Task: estimate the r2SCAN meta-GGA result for Zn$_6$Ni$_3$Rh$_2$Co (Immm).
Answer: cell volume (Z = 2) 291.4 Å³ and volume per atom 12.14 Å³